DFT results

When indium(III) chloride [C2/m, #12] is calculated with r2SCAN+D4, the conventional cell volume (16 atoms) is 430.1 Å³.
We ran DFT-r2SCAN on RbCdIrH6 [F-43m, #216] and found that its conventional cell volume (Z = 4) is 423.8 Å³.